Calculated properties

At the rVV10 level, SnGeSeTe (P21/m) shows a formation energy per atom of -0.23 eV atom⁻¹.
At the r²SCAN+U level, Na5Co2O5 (C2/c) shows a formation energy per atom of -1.46 eV atom⁻¹.
According to DFT (r2SCAN), orthorhombic LaSbSe (Pnma, no. 62) has a formation energy per atom of -1.75 eV atom⁻¹.
According to DFT (r2SCAN), tetragonal BaCaSn₃ (P4₂/mmc, no. 131) has a formation energy per atom of -0.65 eV atom⁻¹.
At the DFT (r2SCAN) level, hexagonal WMo₂N₃ (P-62m, no. 189) shows a formation energy per atom of -0.34 eV atom⁻¹.
At the r²SCAN+rVV10 level, tetragonal BiOAt (P4/nmm, no. 129) shows a formation energy per atom of -0.99 eV atom⁻¹.
According to DFT (r2SCAN), tetragonal YHf₂Rh₂ (I4/mmm, no. 139) has a formation energy per atom of -0.70 eV atom⁻¹.
At the DFT (r2SCAN) level, trigonal K₃PaGe₂O₈ (P-3m1, no. 164) shows a formation energy per atom of -2.40 eV atom⁻¹.
At the DFT (r2SCAN) level, Ta4Ni3B2 (P-62m) shows a formation energy per atom of -0.14 eV atom⁻¹.
At the DFT (r2SCAN) level, orthorhombic La₃Au₂Zn (Cmmm, no. 65) shows a formation energy per atom of -0.67 eV atom⁻¹.
At the DFT (r2SCAN) level, orthorhombic LuMnO₃ (Pnma, no. 62) shows a formation energy per atom of -2.99 eV atom⁻¹.
At the r²SCAN+rVV10 level, monoclinic GdPuCl₆ (C2, no. 5) shows a formation energy per atom of -2.52 eV atom⁻¹.
According to PET-MAD-S 1.6 (machine-learned potential), rhombohedral Mo₃W₃Ge₂ (R32, no. 155) (1 + 1 superlattice) has a formation energy per atom of 0.01 eV atom⁻¹.
Experimentally, NaH2PO4·H2O (Pna21) has a formation enthalpy of -438.1 kcal/mol for NaH2PO4(H2O) (298 K). According to DFT (r2SCAN), NaH2PO4·H2O (Pna21) has a formation energy per atom of -1.68 eV atom⁻¹.
At the r²SCAN+rVV10 level, rhombohedral ZrHTeBr (R3m, no. 160) shows a formation energy per atom of -1.14 eV atom⁻¹.
According to r²SCAN+rVV10, orthorhombic CsZnBr₃ (Pnma, no. 62) has a formation energy per atom of -1.49 eV atom⁻¹.
Experimentally, CoBr2 (P-3m1) has a formation enthalpy of -220.9 kJ/mol (C6, 298 K). At the DFT-PBEsol level, CdI2-type CoBr₂ shows a formation energy per atom of -0.26 eV atom⁻¹.
At the DFT (r2SCAN) level, monoclinic Cs₃RbCd₂Sn₂ (Pm, no. 6) shows a formation energy per atom of -0.29 eV atom⁻¹.
According to DFT (r2SCAN), trigonal AgMnTeO₆ (P-31c, no. 163) has a formation energy per atom of -1.15 eV atom⁻¹.
At the DFT-PBEsol level, HfPtSn (F-43m) shows a formation energy per atom of -1.00 eV atom⁻¹.
According to hybrid DFT (HSE06), rhombohedral Al₂GaP₃ (R3, no. 146) has a formation energy per atom of -0.66 eV atom⁻¹.
At the hybrid DFT (HSE06) level, tetragonal ScRuIn₅ (P4/mmm, no. 123) shows a formation energy per atom of -0.31 eV atom⁻¹.
According to AM05, tetragonal CaGa₃Al (I4mm, no. 107) (remark: doubtful: it includes the strain energy of another functional's geometry) has a formation energy per atom of -0.34 eV atom⁻¹.
According to optB88-vdW, orthorhombic Co₂PtSiO₄ (Fmm2, no. 42) (remark: doubtful: it includes the strain energy of another functional's geometry) has a formation energy per atom of -1.21 eV atom⁻¹.